Q: What does DFT-r2SCAN give for LaPd₆Ge₄ (P6̄m2)?
A: The Ge 4s orbital occupancy per atom is 1.4, the germanium 4s band centre (filled states only, Fermi level at zero) is -9.26 eV, the Ge 4p orbital occupancy per atom is 2.7 and the germanium 4p band centre (filled states only, Fermi level at zero) is -3.94 eV.

Task: estimate the DFT-r2SCAN result for F on N's site next to F on N's site in wurtzite GaN (P63mc).
Answer: lowest obtained energy ΔE_min at 4.5 Å defect spacing and charge +4, measured from the closest-pair configuration -0.56 eV

Task: estimate the Boltzmann equation in r2SCAN+rVV10 result for BHSe (P6₃mc) (temperature: 300, grain: 20).
Answer: average κ_L at 300 K (BTE, r2SCAN) 27.96 W m⁻¹ K⁻¹, lowest directional κ_L at 300 K (r2SCAN, phonon BTE) 1.82 W m⁻¹ K⁻¹, highest-to-lowest directional ratio of lattice thermal conductivity κ_l at 300 K obtained by solving the BTE with r2SCAN force constants 22.58, average frequency-normalised phonon linewidth at 300 K (Boltzmann transport, r2SCAN) 1.27 %, wave-like tunneling fraction of the lattice thermal conductivity at 300 K from the Boltzmann transport equation with r2SCAN 0.54 % and average κ_lat (r2SCAN+vdW, 300 K, grain size 20 nm) 7.3 W m⁻¹ K⁻¹

Q: What does r2SCAN+rVV10 shifted to the HSE06 gap give for Cs4Os2OCl10 (Pbca)?
A: The computed blueshift of the absorption onset from the bandgap is 0.03 eV, the direct absorption edge (α = 10 μm⁻¹) is 2.17 eV and the direct optical absorption coefficient α at λ = 589 nm is 0.22 per μm.

Task: estimate the DFT-r2SCAN result for Ni₂Cu₃ (P4₁32).
Answer: bulk elastic modulus 175 GPa

Task: estimate the DFT-r2SCAN result for SrCuScSe₂S (Cmcm) (absolute temperature 300 K).
Answer: median heat-carrier speed in the least thermally conductive direction 1.9 km s⁻¹ and median heat-carrier lifetime in the least thermally conductive direction 14 ps

Task: estimate the DFT-PBEsol result for Ba₂CrSbO₆ (C2/m) (lattice parameters set to Sr₂CrSbO₆ values) (remark: without LO-TO splitting).
Answer: highest phonon wavenumber at q = 0 (without LO–TO splitting) 807 cm-1

Q: What does HSE06 with spin–orbit coupling give for InSe₃ (P1)?
A: The intrinsic σ/τ at 900 K is 0.0018 ×10¹⁸ per Ω m s.

Task: estimate the DFT-PBEsol result for MgY₂GeO₆ (R3̄) (remark: without LO-TO splitting).
Answer: highest phonon wavenumber at q = 0 (without LO–TO splitting) 710 cm-1

Q: What does r2SCAN+U give for Mn₄(PO₄)₃ (Cc)?
A: The ⟨V_Bader⟩(Mn) is 10.2 Å³, the ⟨V_Bader⟩(P) is 2.8 Å³ and the ⟨V_Bader⟩(O) is 14.1 Å³.

Q: What does r2SCAN with HSE06 band edges give for In₂AsP(001) covered by Pd₂Si (remark: this method failed a lab check: a barrier's change between two contacts on one III–V crystal; this method failed a lab check: a barrier's change between two nitrides or other such compounds on Si or Ge)?
A: The n-type barrier height is -0.0318 eV and the p-type barrier height is 0.783 eV.

Task: estimate the r2SCAN with spin–orbit coupling result for Tl3CdMn2Cl9 (P-3m1).
Answer: MAE per unit volume -0.0090 MJ/m³ and magnetic anisotropy energy (MAE) -0.011 meV per magnetic atom